Simulation summary

orthorhombic KMoO3 [Cmcm] by r²SCAN → E_form -2.11 eV per atom
monoclinic WSbO5 [P21] by r2SCAN+rVV10 → E_form -1.99 eV per atom
C6H8Br4Hg2N2 [P-1] by optB88-vdW (remark: doubtful: it includes the strain energy of another functional's geometry) → E_form -0.29 eV per atom
tetragonal Pd2PtSn [P4/mmm] by MS-B86bl → E_form -0.52 eV per atom
hexagonal Sc2Ni12P7 [P-6] by r²SCAN → E_form -0.79 eV per atom
Mg2Hf2Nb [I4/mmm] by SCAN (remark: doubtful: it includes the strain energy of another functional's geometry) → E_form 0.09 eV per atom
tetragonal Hf2TiCo2Hg2 [I4/mmm] by r²SCAN → E_form -0.22 eV per atom
cubic Ba4PoTe3 [Pm-3m] by r²SCAN → E_form -2.06 eV per atom
orthorhombic Ti3Ru4Ga [Pmmm] by r²SCAN → E_form -0.77 eV per atom
tetragonal OsNi12Ga3 [P4/mmm] by GGA-PBEsol → E_form -0.22 eV per atom
tetragonal Cs2CuH5 [I4mm] by r²SCAN → E_form -0.10 eV per atom
tetragonal YMn2GeSi [I4mm] by vdW-DF → E_form -0.50 eV per atom
monoclinic Zr2PtNi [P21/m] by GGA-PBEsol → E_form -0.79 eV per atom
orthorhombic RaAlSi4O3N5 [Cmc21] by r²SCAN → E_form -2.00 eV per atom
hexagonal TiH2I3 [P63/mmc] by r2SCAN+U+rVV10 → E_form -0.59 eV per atom
rhombohedral K4Zn5W6O25 [R3] by r²SCAN → E_form -2.11 eV per atom
rhombohedral Ca4Au3Bi [R-3m] by r2SCAN+D3(BJ) (remark: doubtful: it includes the strain energy of another functional's geometry) → E_form -0.87 eV per atom
orthorhombic LaGd2Mg3Ir2Pt [Amm2] by r²SCAN → E_form -0.77 eV per atom
HfNb3B4 [Pmm2] by r²SCAN → E_form -0.84 eV per atom
FrTlCl2 [R-3m] by r2SCAN+rVV10 → E_form -1.69 eV per atom
triclinic K2ScP2S7 [P-1] by r2SCAN+rVV10 → E_form -1.13 eV per atom
cubic MgRuAgSi [F-43m] by GGA-PBEsol → E_form -0.07 eV per atom
orthorhombic Ti3S [Cmcm] by r²SCAN → E_form -0.92 eV per atom
Ru3As2 [C2/m] by r2SCAN+rVV10 → E_form -0.14 eV per atom